Computed values

When Ga2Al3P2Bi3 in No. 160 is calculated with HSE, the cell volume (hexagonal axes, Z = 3) is 806.9 Å³.